Calculated properties

We ran r2SCAN+rVV10 on orthorhombic BaPt2Cu2Au in Cccm and found that its formation energy is -0.36 eV/atom.
We ran r²SCAN on Zr2Ir3Al9 in Cmcm and found that its formation energy is -0.90 eV/atom.
We ran r2SCAN+rVV10 on BaPb3I8 in R-3m and found that its mean Bader charge (Ba) is 1.46 e, its mean Bader charge (Pb) is 1.01 e and its mean Bader charge (I) is -0.56 e.
When orthorhombic Sc3MgO in Pmmm is calculated with r²SCAN, the volume is 18.6 Å³/atom.